Computed values

YMgWO$_5$ (space group #55); DFT (r2SCAN); total spin moment 0.00 μB per formula unit
LaMgSi (space group #129); DFT-PBE; net moment 0.65 μB per formula unit
BaAg3GaSe4 (space group C2/m); DFT (r2SCAN); total spin moment per formula unit 0.00 μB
BaSc$_2$Cu$_3$ (space group #139); DFT (r2SCAN); total spin moment per formula unit 0.00 μB
MnS$_5$F (space group #5); rev-vdW-DF2 (remark: another spin order may be lower); net moment per formula unit 3.53 μB
Bi2TeO6 (space group Cmce); hybrid DFT (HSE06); total spin moment per formula unit 0.00 μB
Mn$_3$RuC (space group #115); DFT (r2SCAN); net magnetic moment 0.00 μB per formula unit
Th2RhAu (space group P-6m2); DFT (r2SCAN); net moment per formula unit 0.00 μB
La$_2$Ni$_3$Ir (space group #166); DFT (r2SCAN); magnetic moment per formula unit 0.00 μB
LuCuSe$_2$ (space group #156); DFT (r2SCAN); net moment per formula unit 0.00 μB
LiCuS (space group #194); DFT (r2SCAN); magnetic moment 0.00 μB/formula unit
AgBiS$_2$ (space group #62); r2SCAN+rVV10; total magnetic moment per formula unit 0.00 μB
VMnFe4 (space group F-43m); WC (remark: doubtful; another spin order may be lower); magnetic moment 10.24 μB per formula unit
Fe2BiSbO8 (space group Immm); DFT-PBEsol; total magnetic moment per formula unit 0.00 μB
MnNi (space group #38); DFT (LDA); net moment per formula unit 0.00 μB
Sc$_7$NCl$_{12}$ (space group #148); DFT (r2SCAN); total spin moment 0.01 μB/formula unit
TiTcO$_4$ (space group #13); r2SCAN+U; net magnetic moment per formula unit 0.00 μB
Tm$_2$NiAs$_2$ (space group #194); DFT (r2SCAN) (remark: 4f moments left out); net moment per formula unit 0.00 μB
MnSn$_{15}$O$_{32}$ (space group #69); B3LYP (remark: the magnetic order is undecided); net moment 3.00 μB/formula unit
VRuTe$_3$ (space group #148); hybrid DFT (HSE06) (remark: another spin order may be lower); total magnetic moment 2.09 μB per formula unit
Fe$_2$PdAu (space group #123); DFT (r2SCAN); magnetic moment per formula unit 6.65 μB
CuBeCl$_4$ (space group #115); DFT (r2SCAN) (remark: another spin order may be lower); total magnetic moment 1.00 μB/formula unit
NbMoC$_2$ (space group #166); DFT (r2SCAN); magnetic moment per formula unit 0.00 μB
CsCoMnO$_4$ (space group #82); DFT-PBE; net magnetic moment per formula unit 1.00 μB
CsCrF$_4$ (space group #189); DFT (r2SCAN) (remark: other calculations of this phase find no net moment); net moment 1.00 μB/formula unit
LaMnBiO (space group #129); hybrid DFT (HSE06); total spin moment 0.00 μB/formula unit
Cu16Al15SbSe16S16 (space group C2); r2SCANh; net moment 0.00 μB per formula unit
K$_2$NiCrF$_7$ (space group #74); PBE+U (remark: another spin order may be lower); magnetic moment 5.00 μB per formula unit
BiRuO$_3$ (space group #160); DFT-PBE (remark: another spin order may be lower); total magnetic moment per formula unit 0.52 μB
CoZr$_2$O$_5$ (space group #63); r2SCAN+U; net magnetic moment per formula unit 0.00 μB
Tl$_2$Mg$_2$Te$_3$ (space group #166); r2SCAN+rVV10; total magnetic moment 0.00 μB/formula unit
CsMoSb (space group #176); r2SCAN+rVV10; magnetic moment 0.00 μB per formula unit